Calculated properties

Task: estimate the DFT-r2SCAN result for spinel tin nitride (Sn3N4).
Answer: isochoric heat capacity (50 K) 18.2 J/(mol K), isochoric heat capacity (100 K) 49.7 J/(mol K), isochoric heat capacity (200 K) 98.7 J/(mol K), isochoric heat capacity (298 K) 128.1 J/(mol K), isochoric heat capacity (600 K) 160.3 J/(mol K) and isochoric heat capacity (1000 K) 169.4 J/(mol K)

Q: What does DFT-r2SCAN give for SrB2O4 in Pbcn?
A: The isochoric heat capacity (50 K) is 21.0 J/(mol K), the isochoric heat capacity (100 K) is 50.4 J/(mol K), the isochoric heat capacity (200 K) is 83.3 J/(mol K), the isochoric heat capacity (298 K) is 105.0 J/(mol K), the isochoric heat capacity (600 K) is 142.8 J/(mol K) and the isochoric heat capacity (1000 K) is 160.3 J/(mol K).

Q: What does DFT-r2SCAN give for BaO6RhRu in P312, no. 149?
A: The isochoric heat capacity (50 K) is 35.1 J/(mol K), the isochoric heat capacity (100 K) is 73.8 J/(mol K), the isochoric heat capacity (200 K) is 135.9 J/(mol K), the isochoric heat capacity (298 K) is 171.9 J/(mol K), the isochoric heat capacity (600 K) is 208.8 J/(mol K) and the isochoric heat capacity (1000 K) is 218.7 J/(mol K).

Task: estimate the DFT-r2SCAN result for Na2MoO2F4 in P21/c.
Answer: isochoric heat capacity (50 K) 41.4 J/(mol K), isochoric heat capacity (100 K) 96.3 J/(mol K), isochoric heat capacity (200 K) 157.5 J/(mol K), isochoric heat capacity (298 K) 183.6 J/(mol K), isochoric heat capacity (600 K) 210.6 J/(mol K) and isochoric heat capacity (1000 K) 218.7 J/(mol K)

Task: estimate the DFT-r2SCAN result for AlCuSSe in I212121, no. 24.
Answer: isochoric heat capacity (50 K) 25.6 J/(mol K), isochoric heat capacity (100 K) 52.4 J/(mol K), isochoric heat capacity (200 K) 79.2 J/(mol K), isochoric heat capacity (298 K) 89.2 J/(mol K), isochoric heat capacity (600 K) 96.8 J/(mol K) and isochoric heat capacity (1000 K) 98.8 J/(mol K)

Q: What does r²SCAN+U give for CrMo2O6V in R3, no. 146?
A: The isochoric heat capacity (50 K) is 15 J/(mol K), the isochoric heat capacity (100 K) is 60 J/(mol K), the isochoric heat capacity (200 K) is 142 J/(mol K), the isochoric heat capacity (298 K) is 187 J/(mol K), the isochoric heat capacity (600 K) is 231 J/(mol K) and the isochoric heat capacity (1000 K) is 242 J/(mol K).

Task: estimate the DFT-r2SCAN result for AlGaO4Zn in Imma, no. 74.
Answer: isochoric heat capacity (50 K) 9.8 J/(mol K), isochoric heat capacity (100 K) 37.8 J/(mol K), isochoric heat capacity (200 K) 91.7 J/(mol K), isochoric heat capacity (298 K) 124.6 J/(mol K), isochoric heat capacity (600 K) 158.9 J/(mol K) and isochoric heat capacity (1000 K) 168.7 J/(mol K)

Task: estimate the DFT-r2SCAN result for Ba2ErRuO6 in Fm-3m.
Answer: isochoric heat capacity (50 K) 48 J/(mol K), isochoric heat capacity (100 K) 107 J/(mol K), isochoric heat capacity (200 K) 174 J/(mol K), isochoric heat capacity (298 K) 205 J/(mol K), isochoric heat capacity (600 K) 236 J/(mol K) and isochoric heat capacity (1000 K) 244 J/(mol K)